{"compound": "HfS0.741Se1.259", "space_group": "P-3m1", "system": "random solid solution", "method": "HSE06", "calculated band gap including spin-orbit coupling [eV]": 1.26, "calculated minimum direct band gap over the sampled k-points [eV]": 2.40, "calculated band-gap bowing [eV]": 0.12, "SOC-corrected bandgap bowing parameter [eV]": 0.19}
{"compound": "PtZn4", "space_group": "I4/m", "method": "r2SCAN", "calculated band gap including spin-orbit coupling [eV]": 0.00}
{"compound": "La2Ni3Sb4", "space_group": "P-4m2", "method": "HSE06", "calculated band gap including spin-orbit coupling [eV]": 0.00}
{"compound": "Cu6SnWS8", "space_group": "P-4m2", "method": "HSE06", "calculated band gap including spin-orbit coupling [eV]": 0.60}
{"compound": "ZnSnAs0.208P1.792", "space_group": "I-42d", "system": "random solid solution", "method": "HSE06", "calculated band gap including spin-orbit coupling [eV]": 1.59, "calculated band-gap bowing [eV]": 0.10}
{"compound": "SrInYO4", "space_group": "Pnma", "system": "random solid solution", "method": "HSE06", "calculated band gap including spin-orbit coupling [eV]": 4.47}
{"compound": "Ti0.367Zr0.633S3", "space_group": "P2_1/m", "system": "random solid solution", "method": "HSE06", "calculated band gap including spin-orbit coupling [eV]": 1.63, "calculated min. direct gap [eV]": 1.66, "calculated band-gap bowing [eV]": 0.18}
{"compound": "Ac2SI2", "space_group": "R-3m", "method": "HSE06", "calculated band gap including spin-orbit coupling [eV]": 0.00}
{"compound": "LiSc3Pa3S8", "space_group": "R-3m", "method": "r2SCAN", "calculated band gap including spin-orbit coupling [eV]": 0.00}
{"compound": "Cu2MgSiSeS3", "space_group": "Pmn2_1", "system": "random solid solution", "method": "HSE06", "calculated band gap including spin-orbit coupling [eV]": 2.79, "calculated band-gap bowing [eV]": 0.14}
{"compound": "antiperovskite Sr3SnO", "method": "r²SCAN+rVV10", "calculated band gap including spin-orbit coupling [eV]": 0.00}
{"compound": "CaSbS3", "space_group": "Pnma", "method": "r2SCAN", "calculated band gap including spin-orbit coupling [eV]": 0.00}
{"compound": "Nb12Bi3Sb", "space_group": "Pmmm", "method": "r2SCAN", "calculated band gap including spin-orbit coupling [eV]": 0.00}
{"compound": "Ag5SnSe6", "space_group": "C2/m", "method": "r2SCAN", "calculated band gap including spin-orbit coupling [eV]": 0.00}
{"compound": "GaTe0.5S0.5", "space_group": "P6_3/mmc", "system": "random solid solution", "method": "HSE06", "calculated band gap including spin-orbit coupling [eV]": 1.71, "calculated min. direct gap [eV]": 1.86, "calculated band-gap bowing [eV]": -0.59}
{"compound": "TiNbPt14", "space_group": "P4/mmm", "method": "r2SCAN", "calculated band gap including spin-orbit coupling [eV]": 0.00}
{"compound": "V3W3B4", "space_group": "Amm2", "method": "r2SCAN", "calculated band gap including spin-orbit coupling [eV]": 0.00}
{"compound": "La0.5Y0.5VO4", "space_group": "I41/amd", "system": "random alloy", "method": "HSE06", "calculated band gap including spin-orbit coupling [eV]": 4.52, "calculated band-gap bowing [eV]": 0.13}
{"compound": "La2Pt5B", "space_group": "I4mm", "method": "r2SCAN", "calculated band gap including spin-orbit coupling [eV]": 0.00}
{"compound": "HfTa5Nb4", "space_group": "P4/mmm", "method": "r2SCAN", "calculated band gap including spin-orbit coupling [eV]": 0.00}
{"compound": "TiNbWAl", "space_group": "P4mm", "method": "r2SCAN", "calculated band gap including spin-orbit coupling [eV]": 0.00}
{"compound": "LaScHfIr2", "space_group": "I-4m2", "method": "r2SCAN", "calculated band gap including spin-orbit coupling [eV]": 0.00}
{"compound": "Y5Os4Si14", "space_group": "P2_1/c", "method": "r2SCAN", "calculated band gap including spin-orbit coupling [eV]": 0.00}
{"compound": "Sc5Bi2As2", "space_group": "Cmce", "method": "r2SCAN", "calculated band gap including spin-orbit coupling [eV]": 0.00}